{"formula": "MoWBC₂", "sg": "Pmm2", "case": "2 + 2 superlattice", "xc": "PET-MAD-S 1.6 (machine-learned potential)", "bulk modulus B0 [GPa]": 322}